formula; symmetry; theory; λ_dip (reflectance) [nm]; R_min at the reflectivity dip [%]
PtLa₄TeSe₂; P2/m; r²SCAN+rVV10; 570; 16
MoCaB₄; P6/mmm; r2SCAN; 490; 37
CaPd4In6; I-42m; r2SCAN; 650; 54
NbRh6Sn; P4/mmm; r2SCAN; 650; 61
PtRh₅Zr₆; Immm; r2SCAN; 490; 36
RhGeS₃; P2₁/m; r²SCAN+rVV10; 520; 39
AuAg₂Sc; I-4m2; r2SCAN; 420; 36
IrMnO₄; I4₁md; r²SCAN+U; 650; 22
Ni₄Ca₂GeSb₃; P-4m2; r2SCAN; 460; 31
Zr3Se2; I4/mmm; r²SCAN+rVV10; 450; 33
RuY₂LaSr; P4/mmm; r2SCAN; 580; 43
Ba2Zn6Sn3; P-62m; r2SCAN; 700; 49